Computed values

formula	space group	method	result
monoclinic Nb6C5	C2/m	r2SCAN	share of sunlight that a flat surface absorbs 40 %; plasmonic quality −ε1/ε2 at 633 nm 0.10; reflectance at 633 nm 60 %; contrast of the reflectance between polarisations at 633 nm 3 points; ratio of the second-greatest to the greatest of the three principal plasma energies 0.92
tetragonal Nb$_{5}$Se$_{4}$	No. 87	r2SCAN+rVV10	share of sunlight that a flat surface absorbs 44 %; plasmonic quality −ε1/ε2 at 633 nm 0.00; reflectance at 633 nm 52 %; transmittance of daylight through a film 10 nm thick 26 %; contrast of the reflectance between polarisations at 633 nm 7 points
HfRe	Fd-3m	r2SCAN	share of sunlight that a flat surface absorbs 33 %; plasmonic quality −ε1/ε2 at 800 nm 0.68; reflectance at 800 nm 73 %; transmittance of daylight through a film 10 nm thick 19 %
orthorhombic LuRuSi	No. 62	r2SCAN	share of sunlight that a flat surface absorbs 49 %; plasmonic quality −ε1/ε2 at 633 nm 0.00; reflectance at 633 nm 49 %; transmittance of daylight through a film 10 nm thick 26 %
hexagonal BaZnGe	No. 194	r2SCAN	share of sunlight that a flat surface absorbs 57 %; plasmonic quality −ε1/ε2 at 633 nm 0.00; reflectance at 633 nm 47 %; transmittance of daylight through a film 10 nm thick 40 %
SnSb	P-3m1	r2SCAN+rVV10	share of sunlight that a flat surface absorbs 14 %; plasmonic quality −ε1/ε2 at 633 nm 1.77; reflectance at 633 nm 86 %; transmittance of daylight through a film 10 nm thick 14 %; contrast of the reflectance between polarisations at 633 nm 0 points; mean ε2 of the transitions between bands from 800 to 2500 nm 123.9
cubic Li$_{2}$PtTe	No. 216	r2SCAN+rVV10	share of sunlight that a flat surface absorbs 63 %
hexagonal Mg$_{6}$HfAlB$_{4}$	No. 187	r2SCAN	share of sunlight that a flat surface absorbs 20 %; plasmonic quality −ε1/ε2 at 532 nm 1.41; reflectance at 532 nm 76 %; transmittance of daylight through a film 10 nm thick 28 %